[r²SCAN] LiB3 (P4/mbm): magnetic moment = 0.00 μB/formula unit
[r²SCAN] LiZnBO3 (Cc): magnetic moment = 0.00 μB/formula unit
[LDA] Mn2GaAl2Pb (P4mm) (remark: another spin order may be lower): magnetic moment = 3.95 μB/formula unit
[r²SCAN] Na2C3O7 (C2): magnetic moment = 0.00 μB/formula unit
[r²SCAN] KBH3 (R-3m): magnetic moment = 0.00 μB/formula unit
[r2SCAN+U] Li2CoO2F (P-3m1): magnetic moment = 0.00 μB/formula unit
[r²SCAN] Ca2Ag3Pb (P-6m2): magnetic moment = 0.00 μB/formula unit
[r2SCAN+U] Na2MgMn2O6 (C2/m): magnetic moment = 6.00 μB/formula unit
[r²SCAN] Zr3CP (Cmcm): magnetic moment = 0.00 μB/formula unit
[r²SCAN] Co3Ir3Al5Ge (Cmm2) (remark: another spin order may be lower): magnetic moment = 1.99 μB/formula unit
[r²SCAN] Ti3CuN (Cmcm): magnetic moment = 0.00 μB/formula unit
[r²SCAN] Ta4PtZn2 (P6/mmm): magnetic moment = 0.00 μB/formula unit